Compound; Space group; Functional; Result
CuSe; Fm-3m; PBE+D3(BJ); "unit-cell volume 130.5 Å³; number of formula units Z 4"
NiCoIn; P6_3/mmc; PBEsol; unit cell volume (6 atoms) 81.28 Å³